CdHgLi2 (F-43m) by PBEsol => unit-cell volume 285.9 Å³, number of atoms in the cell 16, volume per atom 17.87 Å³